Calculated properties

fluorite CeO2, Cr interstitial defect by DD-RSH-CAM => zero phonon line (electron capture at charge +4) 3.59 eV, relaxation energy (electron capture at charge +4) 1.29 eV, mean phonon energy (electron capture at charge +4) 70 meV, lower bound on the Huang Rhys factor (electron capture at charge +4) 18.4, classical barrier to nonradiative capture (electron capture at charge +4) 1.03 eV, emission peak if radiative (electron capture at charge +4) 2.30 eV
Hf2S(0001) (P63/mmc)/InVO4(010) (Cmcm) interface by r2SCAN+rVV10 (remark: this method failed a lab check: work of separation) => work of separation 4.22 J/m²
alpha-Mg3Sb2 by r2SCAN => lattice constant a 4.567 Å, lattice constant c 7.245 Å [experiment: a = 4.582, c = 7.243 Å (La2O3 type, alpha form)]
LaHoS3 (P21/m) by r2SCAN => mean electron mass 0.50 electron masses